DFT results

AlN(000-1)–Pt2Ga3 interface | r²SCAN with HSE06 band edges (remark: this method failed its lab check) | electron barrier: 2.89 eV | hole barrier: 2.72 eV
AlN(10-10)–ReO3 interface | r²SCAN with HSE06 band edges (remark: this method failed its lab check) | electron barrier: 3.02 eV | hole barrier: 2.59 eV
amorphous Ta0.6Ga0.4O2.1 on 4H-SiC | r²SCAN with hybrid band edges (remark: a learned potential made the glass; this method failed a lab check: barrier for electrons) | electron barrier: 0.476 eV
WC-type MoP(10-11)/half-Heusler NbFeSb(110) interface | r²SCAN+rVV10 with HSE06 band edges (remark: this method failed a lab check: a barrier's change between two metals on one substrate) | electron barrier: 0.42 eV | hole barrier: 0.84 eV